Computed values

compound; space group; theory; result
La2Ni2Zn; Immm; r²SCAN; "conventional cell volume 202.8 Å³; number of formula units Z 2; volume per atom 20.28 Å³"
V₂MoAl; P4₂/mmc; LAK; "volume of the unit cell 117.8 Å³; number of formula units Z 2"